Computed values

orthorhombic Sr₅PtCdTl in #69 | r²SCAN | unit cell volume 2291 Å³ | number of atoms in the cell 64
orthorhombic SrPdIrAl₅ in #44 | PET-OMat-S (machine-learned potential) | volume of the unit cell (Z = 2) 306.9 Å³
cubic NaBa₂O₆I in #225 | LDA | unit cell volume 559.9 Å³ | number of formula units Z 4
tetragonal CsIn₂ClBr₂ in #139 | r²SCAN | cell volume V 465.1 Å³ | number of atoms in the cell 12 | volume per atom 38.76 Å³